MgZn3Se4 [I-42m, #121] / r2SCAN / cell volume: 377.6 Å³ / number of formula units Z: 2
Lu12NbSb3O28 [C2/m, #12] / r2SCANh / unit cell volume: 1104 Å³ / number of formula units Z: 2 / volume per atom: 12.55 Å³